Calculated properties

eta-AuSn$_{4}$ (space group Ccce, no. 68) was studied in GGA-PBEsol, where its unit cell volume equals 496.7 Å³ and its number of atoms in the cell equals 20.